Sr2(VO)3(SeO3)5 (Pnma) | B3LYP | conventional cell volume 1724 Å³ | number of atoms in the cell 112
manganese metal (Mn) (Fmmm) | MEAM (force field) (remark: doubtful) | volume of the unit cell 49.87 Å³ | number of atoms in the cell 4
MoRh8 (I4/mmm) | PBEsol | unit-cell volume 247.8 Å³ | number of atoms in the cell 18
RuPtCuAl3 (Amm2) | r2SCAN+SOC | unit cell volume 166.2 Å³ | number of formula units Z 2 | volume per atom 13.85 Å³
KMg2F5 (Immm) | PBEsol | cell volume 185.9 Å³ | number of atoms in the cell 16
MnFe (Imma) | r²SCAN | cell volume 104.4 Å³ | number of formula units Z 4
cadmium(II) chloride (CdCl2) (R-3m) | RPBE (remark: it relaxed far from the starting structure) | conventional cell volume (hexagonal axes) 298.1 Å³ | number of atoms in the cell 9
ErP (P63/mmc) | r²SCAN | unit cell volume (4 atoms) 91.60 Å³ | volume per atom 22.90 Å³
vacancy-ordered double perovskite cesium hexachloropalladate(IV) | PBE | unit cell volume 1178 Å³ | number of atoms in the cell 36 | volume per atom 32.73 Å³
BaSrLa4Mg2O10 (I422) | SevenNet-l3i5+D3(BJ) (machine-learned potential) | volume of the unit cell (36 atoms) 543.7 Å³
Sn2ScSbS5 (R3m) | LDA | unit cell volume (hexagonal axes, Z = 3) 614.5 Å³
GaY3N4 (C2/m) | PBEsol | conventional cell volume 212.2 Å³ | number of atoms in the cell 16
Ga3InN4 (Cm) | PBEsol | conventional cell volume 394.9 Å³ | number of formula units Z 4
Bi2Sb2Te3Se3 (Pm) | PBE+D3(BJ) | volume of the conventional unit cell 299.6 Å³ | number of atoms in the cell 10
V6Cr5Zn (Immm) | PBEsol | unit cell volume (24 atoms) 290.9 Å³
Nb2Ir3Pt3 (Fmmm) | HISS | unit cell volume (Z = 4) 475.8 Å³